Crystal & Space group & Case & Functional & 50% quantile of the κ_L-weighted phonon frequency distribution for a 100 nm grain size [cm^-1] & 90% quantile of the κ_L-weighted phonon frequency distribution for a 100 nm grain size [cm^-1] \\
\hline
ScAgBaTe3 & No. 63 & 300 K & r²SCAN+rVV10 & 38 & 140 \\
rutile-type iron(II) fluoride & - & 300 K & r²SCAN+U & 102 & 226 \\
CsC10 & No. 204 & 300 K & r2SCAN & 46 & 80 \\
Nb2PdO6 & No. 15 & 600 K & r2SCAN & 78 & 335 \\
CdCu2GeSeS3 & No. 8 & 300 K & r2SCAN & 40 & 82 \\
TiPtSr2O6 & No. 14 & 600 K & r2SCAN & 84 & 321 \\
NiBa4O6 & No. 167 & 300 K & r²SCAN+U & 60 & 219 \\
beta-vanadyl sulfate & - & 300 K & r²SCAN+U & 90 & 395 \\